First-principles data

- Y2Sc2Si2N (I4/mmm): PET-OMat-S (machine-learned potential) formation energy -1.1 eV/atom
- SnMoS4 (Pm): HSE06+D3(BJ) lowest optical phonon at the zone centre (negative if imaginary) 52.05 cm⁻¹
- Heusler LiNi2Ge(110) surface: DFT (r2SCAN) adsorption energy of whole H2O in r2SCAN -0.63 eV
- Mn5Si3-type Y5Si3, niobium-on-silicon substitution, on 1 of 12 sublattice sites: DFT (PBEsol) density of states within about 0.4 eV of the Fermi level 0.747 states/eV per atom
- Tl6Ti2O6Se (C2/m): G0W0 from r2SCAN (with r2SCAN's spin-orbit coupling added) calculated least direct gap by G0W0 with spin-orbit coupling 2.46 eV, calculated excess of the least direct gap over the band gap by G0W0 with spin-orbit coupling 0.45 eV
- Na2FeTeO6 (R3): r2SCAN+U hole mass (in the ab plane) 3.9 m_e
- LiZrCu4 (F-43m): DFT (r2SCAN) lowest optical phonon at the zone centre (negative if imaginary) 116.7 cm⁻¹
- ScZrAuIn (P4mm): DFT (r2SCAN) resistivity times mean free path along worst axis 14.1 ×10⁻¹⁶ Ω m²